Computed values

DD-RSH-CAM predicts that N on O's site in TaON [C2/m] (site 4i at 0.36 0 0.79) has a trap level Et − Ev (3+/2+) of 0.74 eV and a trap depth Ec − Et (3+/2+) of 3.12 eV.

r²SCAN gives τ-Ta2Ni21B6 a calculated energy gap including spin-orbit interaction of 0.00 eV.

r2SCAN+rVV10 gives the Mössbauer signal from 121Sb nuclei in SbPSe3 [Pnma] a Sb IS vs. InSb of -4.99 mm/s, a Sb quadrupole coupling constant of 9.07 mm/s, an electric field gradient Vzz at Sb of -20.7 ×10²¹ V/m² and an EFG asymmetry parameter η at the Sb site of 0.16.

r2SCAN with spin–orbit coupling gives K4SrCl6 [R-3c] a hole-band spin splitting of 0.00 meV, a valence-band spin-splitting coefficient α of 0.00 eV Å, a spin splitting of the conduction band of 0.00 meV and a spin-splitting parameter α of the conduction band of 0.00 eV Å.

r²SCAN predicts that Zr6NiAl2 [P-62m] has a worst-axis resistivity scaling figure of merit ρ0 × λ of 24.2 ×10⁻¹⁶ Ω m².

r²SCAN predicts that MgHfCoRh [F-43m] has a CIELAB lightness L* of 77, a colour parameter a* of 0.00, a b* coordinate in CIELAB colour space of 10 and a chroma C* of 10.

r2SCAN+rVV10 gives C26H39Cl2N2O4Y [C2] an effective electron mass at 17° to the [10−1] direction of 40 m_e.

r²SCAN gives RbAmO3 [Pm-3m] a formation enthalpy of -2.40 eV/atom.

r²SCAN gives the (10-10) surface of YAuIn [P-62m] (ending in YAuIn over In) a WF of 3.98 eV.

r²SCAN predicts that CsK2CoO2 [I4/mmm] has an energy above the convex hull of 0.0 meV per atom, a cohesive energy per atom of 3.35 eV/atom and a density ρ of 3.72 g/cm^3.

r²SCAN gives ZnIn2SnP4 [I-4] a calculated smallest direct gap of 1.08 eV.

r²SCAN gives NaY2TaO6 [R3] an average electron effective mass of 5.20 m_e.

rSCAN predicts that InGa3NSb3 [P3m1] has a reflectance R at λ = 589 nm of 36.03 %, a 589 nm refractive index of 3.847, an imaginary refractive index (589 nm) of 0.749, a 193 nm refractive index of 1.110 and an imaginary refractive index (193 nm) of 2.308.

r2SCAN+U gives CaCr2HfO6 [R3] an E(VB) − E(VB−1) in the spin channel of the valence-band maximum of 0.01 eV.

r2SCAN+D3(BJ) predicts that scandium vanadate [P2/c] (at a pressure of 3 GPa) has a mean clamped-ion dielectric constant of 6.077 and a static refractive index n(0) averaged over directions of 2.465.

r2SCAN with spin–orbit coupling gives holes in Rb2CuVS4 [Fddd] (remark: The undoped crystal's own electrons and holes change the coefficient by 10 μV/K or more up to 10¹⁸ per cm³ at 900 K, and the second set's often at heavier doping and lower temperature too. Those values hang on the gap, and on giving electrons and holes the same relaxation time. r2SCAN usually makes a gap too narrow) a S at carrier concentration 1e+18 cm⁻³ and T = 900 K of 785 μV/K, a S at carrier concentration 1e+19 cm⁻³ and T = 900 K of 604 μV/K, a S at carrier concentration 1e+20 cm⁻³ and T = 900 K of 406 μV/K and a S at carrier concentration 1e+21 cm⁻³ and T = 900 K of 208 μV/K.